Calculated properties

* brannerite-type MgV2O6 [C2/m]: r2SCAN vibrational free energy at 50 K 77 meV per atom, vibrational free energy at 100 K 76 meV per atom, vibrational free energy at 200 K 69 meV per atom, vibrational free energy at 298 K 54 meV per atom, vibrational free energy at 600 K -24 meV per atom, vibrational free energy at 1000 K -181 meV per atom
* La2MnAgAs2O2 [P-4m2, no. 115]: r2SCAN vibrational free energy at 50 K 34 meV per atom, vibrational free energy at 100 K 30 meV per atom, vibrational free energy at 200 K 10 meV per atom, vibrational free energy at 298 K -20 meV per atom, vibrational free energy at 600 K -155 meV per atom, vibrational free energy at 1000 K -392 meV per atom
* Ga2AlCrS6 [C2/c]: r2SCAN vibrational free energy at 50 K 46 meV per atom, vibrational free energy at 100 K 44 meV per atom, vibrational free energy at 200 K 31 meV per atom, vibrational free energy at 298 K 9 meV per atom, vibrational free energy at 600 K -98 meV per atom, vibrational free energy at 1000 K -298 meV per atom
* K2(OH)Br [P21/m, no. 11]: r2SCAN vibrational free energy at 50 K 79 meV per atom, vibrational free energy at 100 K 74 meV per atom, vibrational free energy at 200 K 54 meV per atom, vibrational free energy at 298 K 24 meV per atom, vibrational free energy at 600 K -107 meV per atom, vibrational free energy at 1000 K -336 meV per atom
* SrPtSb [P-6m2, no. 187]: r²SCAN+rVV10 vibrational free energy at 50 K 18 meV per atom, vibrational free energy at 100 K 11 meV per atom, vibrational free energy at 200 K -19 meV per atom, vibrational free energy at 298 K -60 meV per atom, vibrational free energy at 600 K -231 meV per atom, vibrational free energy at 1000 K -517 meV per atom
* MnZr2TaO8 [C2/m, no. 12]: r²SCAN+U vibrational free energy at 50 K 66 meV per atom, vibrational free energy at 100 K 65 meV per atom, vibrational free energy at 200 K 56 meV per atom, vibrational free energy at 298 K 40 meV per atom, vibrational free energy at 600 K -46 meV per atom, vibrational free energy at 1000 K -215 meV per atom
* perovskite barium stannate: r2SCAN vibrational free energy at 50 K 54 meV per atom, vibrational free energy at 100 K 52 meV per atom, vibrational free energy at 200 K 40 meV per atom, vibrational free energy at 298 K 19 meV per atom, vibrational free energy at 600 K -83 meV per atom, vibrational free energy at 1000 K -275 meV per atom
* Gd2HfO5 [Cmcm]: r2SCAN vibrational free energy at 50 K 58 meV per atom, vibrational free energy at 100 K 56 meV per atom, vibrational free energy at 200 K 45 meV per atom, vibrational free energy at 298 K 25 meV per atom, vibrational free energy at 600 K -72 meV per atom, vibrational free energy at 1000 K -257 meV per atom
* monoclinic Y2MoO6: r2SCAN vibrational free energy at 50 K 67 meV per atom, vibrational free energy at 100 K 66 meV per atom, vibrational free energy at 200 K 57 meV per atom, vibrational free energy at 298 K 40 meV per atom, vibrational free energy at 600 K -46 meV per atom, vibrational free energy at 1000 K -216 meV per atom
* Tm3PbC [Pm-3m, no. 221]: r2SCAN vibrational free energy at 50 K 31 meV per atom, vibrational free energy at 100 K 25 meV per atom, vibrational free energy at 200 K 0.0 meV per atom, vibrational free energy at 298 K -34 meV per atom, vibrational free energy at 600 K -183 meV per atom, vibrational free energy at 1000 K -439 meV per atom
* La4FeOS6 [Cm]: r2SCAN vibrational free energy at 50 K 34 meV per atom, vibrational free energy at 100 K 30 meV per atom, vibrational free energy at 200 K 11 meV per atom, vibrational free energy at 298 K -18 meV per atom, vibrational free energy at 600 K -150 meV per atom, vibrational free energy at 1000 K -384 meV per atom
* 6H-Ba3CaIr2O9 [C2/c, no. 15]: r2SCAN vibrational free energy at 50 K 53 meV per atom, vibrational free energy at 100 K 50 meV per atom, vibrational free energy at 200 K 36 meV per atom, vibrational free energy at 298 K 14 meV per atom, vibrational free energy at 600 K -94 meV per atom, vibrational free energy at 1000 K -294 meV per atom
* SrGa2B2O7 [Cmcm]: r2SCAN vibrational free energy at 50 K 93 meV per atom, vibrational free energy at 100 K 91 meV per atom, vibrational free energy at 200 K 83 meV per atom, vibrational free energy at 298 K 68 meV per atom, vibrational free energy at 600 K -9 meV per atom, vibrational free energy at 1000 K -162 meV per atom
* LiAlSi4O10 petalite: r2SCAN vibrational free energy at 50 K 100 meV per atom, vibrational free energy at 100 K 99 meV per atom, vibrational free energy at 200 K 92 meV per atom, vibrational free energy at 298 K 80 meV per atom, vibrational free energy at 600 K 13 meV per atom, vibrational free energy at 1000 K -126 meV per atom
* YFe2Si2 [I4/mmm, no. 139]: r2SCAN vibrational free energy at 50 K 44 meV per atom, vibrational free energy at 100 K 43 meV per atom, vibrational free energy at 200 K 30 meV per atom, vibrational free energy at 298 K 9 meV per atom, vibrational free energy at 600 K -98 meV per atom, vibrational free energy at 1000 K -299 meV per atom
* Ba2GeS3F2 [Pnma]: r2SCAN vibrational free energy at 50 K 35 meV per atom, vibrational free energy at 100 K 31 meV per atom, vibrational free energy at 200 K 13 meV per atom, vibrational free energy at 298 K -15 meV per atom, vibrational free energy at 600 K -143 meV per atom, vibrational free energy at 1000 K -373 meV per atom
* Fe7Co [Im-3m]: r2SCAN vibrational free energy at 50 K 42 meV per atom, vibrational free energy at 100 K 40 meV per atom, vibrational free energy at 200 K 28 meV per atom, vibrational free energy at 298 K 7 meV per atom, vibrational free energy at 600 K -101 meV per atom, vibrational free energy at 1000 K -302 meV per atom
* PtGeSe [Pca21, no. 29]: r2SCAN vibrational free energy at 50 K 33 meV per atom, vibrational free energy at 100 K 30 meV per atom, vibrational free energy at 200 K 13 meV per atom, vibrational free energy at 298 K -15 meV per atom, vibrational free energy at 600 K -143 meV per atom, vibrational free energy at 1000 K -371 meV per atom
* BaCaZnSb2 [Cmc21, no. 36]: r²SCAN+rVV10 vibrational free energy at 50 K 20 meV per atom, vibrational free energy at 100 K 14 meV per atom, vibrational free energy at 200 K -13 meV per atom, vibrational free energy at 298 K -52 meV per atom, vibrational free energy at 600 K -214 meV per atom, vibrational free energy at 1000 K -490 meV per atom
* Sr(BF4)3 [P63/m, no. 176]: r2SCAN vibrational free energy at 50 K 72 meV per atom, vibrational free energy at 100 K 68 meV per atom, vibrational free energy at 200 K 52 meV per atom, vibrational free energy at 298 K 29 meV per atom, vibrational free energy at 600 K -75 meV per atom, vibrational free energy at 1000 K -267 meV per atom
* LiCrS2 [P-3m1, no. 164]: r2SCAN vibrational free energy at 50 K 47 meV per atom, vibrational free energy at 100 K 46 meV per atom, vibrational free energy at 200 K 36 meV per atom, vibrational free energy at 298 K 17 meV per atom, vibrational free energy at 600 K -83 meV per atom, vibrational free energy at 1000 K -273 meV per atom
* copper(II) hexafluoroarsenate [P-1, no. 2]: r²SCAN+rVV10 vibrational free energy at 50 K 64 meV per atom, vibrational free energy at 100 K 62 meV per atom, vibrational free energy at 200 K 51 meV per atom, vibrational free energy at 298 K 32 meV per atom, vibrational free energy at 600 K -61 meV per atom, vibrational free energy at 1000 K -240 meV per atom
* LaRu2Al2B [P4/mmm, no. 123]: r2SCAN vibrational free energy at 50 K 49 meV per atom, vibrational free energy at 100 K 46 meV per atom, vibrational free energy at 200 K 33 meV per atom, vibrational free energy at 298 K 11 meV per atom, vibrational free energy at 600 K -96 meV per atom, vibrational free energy at 1000 K -295 meV per atom
* Sr6HfO8 [Fm-3m, no. 225]: r2SCAN vibrational free energy at 50 K 47 meV per atom, vibrational free energy at 100 K 45 meV per atom, vibrational free energy at 200 K 32 meV per atom, vibrational free energy at 298 K 11 meV per atom, vibrational free energy at 600 K -96 meV per atom, vibrational free energy at 1000 K -295 meV per atom